Calculated properties

| Compound | Symmetry | Functional | Volume of the conventional unit cell (Z = 4) [Å³] |
|---|---|---|---|
| ScPS₂ | C2/c | DFT-r2SCAN | 318.7 |